DFT results

At the MS-B86bl level, TmFe2Si2 in I4/mmm shows a total spin moment of 3.32 μB/formula unit.

According to r2SCAN+rVV10, Ag3Zn3Sn2S6 in I-43m, No. 217 has a total spin moment of 0.00 μB/formula unit.

At the r2SCAN meta-GGA level, FeCo3Ga2 in P4/mmm shows a total spin moment of 5.19 μB/formula unit.

According to DFT-LDA, dicobalt arsenide in P4/nmm, No. 129 (remark: other calculations of this phase find no net moment) has a total spin moment of 0.80 μB/formula unit.

According to MS2, Mn3FeSb4 in P2/m, No. 10 (remark: another spin order may be lower) has a total spin moment of 11.98 μB/formula unit.

According to r2SCAN meta-GGA, Y2Au2Sn in P4_2/mnm, No. 136 has a total spin moment of 0.00 μB/formula unit.

At the r2SCAN meta-GGA level, PtCu3H in Pm-3m, No. 221 shows a total spin moment of 0.00 μB/formula unit.

According to r2SCAN meta-GGA, Ba5Sr3 in Pmm2, No. 25 has a total spin moment of 0.12 μB/formula unit.